DFT results

PBEsol+DMFT run on Pt4NiCu5 (P4/mmm), +1% biaxial strain in the (001) plane finished: Sommerfeld coefficient γ = 27.78 mJ/(mol K²)
PBEsol+DMFT run on CaPd2Au4 (I4/mmm) finished: Sommerfeld coefficient γ = 5.306 mJ/(mol K²)
PBEsol+DMFT run on (010)-oriented Hf2NiP surface (P21/m), 5.3 Å slab finished: Sommerfeld coefficient γ = 12.776 mJ/(mol K²)
PBEsol+DMFT run on (100)-oriented Pd5Cu2Sb surface (I4/mmm), 4.0 Å slab finished: Sommerfeld coefficient γ = 12.288 mJ/(mol K²)
PBEsol+DMFT run on hcp Ru (P63/mmc), (10-11) surface, 4.1 Å film finished: Sommerfeld coefficient γ = 3.300 mJ/(mol K²)
PBEsol+DMFT run on PtMn2Ni2 (P4/n), superlattice, 2/2 stacking finished: Sommerfeld coefficient γ = 50.55 mJ/(mol K²)
PBEsol+DMFT run on Zr4Ir3Co (Pm) finished: Sommerfeld coefficient γ = 12.088 mJ/(mol K²)
PBEsol+DMFT run on LiAgCu4Ga2S8 (Amm2), -2% biaxial strain in the (010) plane finished: Sommerfeld coefficient γ = 27.09 mJ/(mol K²)
PBEsol+DMFT run on HfPd2In (P4/mmm) finished: Sommerfeld coefficient γ = 5.748 mJ/(mol K²)
PBEsol+DMFT run on RhAl (rhodium aluminide) (P4/mmm) finished: Sommerfeld coefficient γ = 1.180 mJ/(mol K²)
PBEsol+DMFT run on TiAsS4 (P2/m) finished: Sommerfeld coefficient γ = 5.328 mJ/(mol K²)
PBEsol+DMFT run on BaCu3O4 (Cmmm), +1.5% uniaxial deformation along [001] finished: Sommerfeld coefficient γ = 24.104 mJ/(mol K²)